Simulation summary

r2SCAN+U run on MnCaGeO₄ in P2₁/c, no. 14 finished: volume of the conventional unit cell (Z = 4) = 357.8 Å³